formula  symmetry  theory  remark  result
hcp Hf  P63/mmc  HSEsol  -  cell volume V (2 atoms) 44.24 Å³; volume per atom 22.12 Å³
monoclinic WMo2SSe5  Cm  PET-OMAD-S+D3(BJ) (machine-learned potential)  -  unit cell volume 329.1 Å³; number of atoms in the cell 18
orthorhombic Ba2TiPbO6  Amm2  DFT-PBE  -  cell volume 302.6 Å³; number of atoms in the cell 20; volume per atom 15.13 Å³
monoclinic InGaP2  Cm  MACE-MPA-0 (machine-learned potential)  -  cell volume V 380.3 Å³; number of atoms in the cell 16
cubic silicon dicarbodiimide  Pn-3m  DFT-r2SCAN  -  cell volume 292.9 Å³; number of atoms in the cell 14
orthorhombic HfZrTi2S8  Cmm2  GFN1-xTB (tight binding)  -  conventional cell volume 488.4 Å³; number of formula units Z 2
A15 Ti3Ir  -  DFT-PBEsol  -  cell volume (8 atoms) 121.7 Å³; volume per atom 15.21 Å³
orthorhombic CoRu5  Amm2  DFT-r2SCAN  doubtful  cell volume (12 atoms) 157.0 Å³; volume per atom 13.09 Å³